DFT (r2SCAN) predicts that hexagonal Ba1 O3 Pd1 in P6₃cm, #185 has a unit-cell volume of 451.8 Å³ and a number of formula units Z of 6.

r²SCAN+rVV10 gives tetragonal Hf1 N2 Sr1 in P4/nmm, #129 a unit-cell volume (Z = 2) of 132.3 Å³.

PBE+D3(BJ) gives AlB3As4 in Imm2 a unit-cell volume of 303.6 Å³ and a number of formula units Z of 2.

DFT (PBEsol) predicts that VRuNb2O8 in Immm (remark: doubtful) has a unit-cell volume (24 atoms) of 261.6 Å³.

DFT (r2SCAN) predicts that orthorhombic O4 S1 Sr2 W1 in Pna2₁, #33 has a unit-cell volume of 536.0 Å³ and a number of atoms in the cell of 32.

vdW-DF3-opt2 predicts that Sr2CaCo3Si6 in C2/m has a unit-cell volume (Z = 2) of 430.7 Å³.

MACE-MPA-0 (machine-learned potential) predicts that trigonal C6 Nb5 Si1 in P31m, #157 has a unit-cell volume (Z = 1) of 153.4 Å³ and a volume per atom of 12.79 Å³.

MACE-MPA-0 (machine-learned potential) predicts that cubic Ba3 Ge1 O5 in P4̄3m, #215 has a unit-cell volume (9 atoms) of 180.1 Å³ and a volume per atom of 20.02 Å³.

PBE+D3 gives trigonal ordered AlTe₀.₂₅Se₀.₅S₀.₂₅ in P3m1, #156 a unit-cell volume (8 atoms) of 208.8 Å³.

DFT (PBEsol) gives orthorhombic C1 La1 P1 Ru2 in Cmcm, #63 a unit-cell volume (20 atoms) of 304.6 Å³.

DFT (PBEsol) predicts that L10 TiAl has a unit-cell volume (Z = 1) of 31.53 Å³.

DFT (PBEsol) predicts that orthorhombic As2 Ba2 Hg1 in Cmc2₁, #36 has a unit-cell volume of 628.5 Å³, a number of formula units Z of 4 and a volume per atom of 31.42 Å³.

DFT (r2SCAN) gives trigonal Be2 H8 Mn1 Pu1 in P3̄1m, #162 a unit-cell volume of 88.20 Å³, a number of atoms in the cell of 12 and a volume per atom of 7.350 Å³.

DFT (PBEsol) predicts that orthorhombic Al1 Fe1 Mn1 in Fmm2, #42 has a unit-cell volume (Z = 4) of 133.7 Å³ and a volume per atom of 11.14 Å³.

CHGNet 0.3.0 (machine-learned potential) gives SnO2 in P6222 (remark: doubtful: it relaxed to a cell whose proportions differ from the given one's by over 8%) a unit-cell volume of 207.0 Å³ and a number of atoms in the cell of 9.

DFT (r2SCAN) gives triclinic O9 Se3 Sm2 in P1̄, #2 a unit-cell volume (Z = 2) of 423.9 Å³.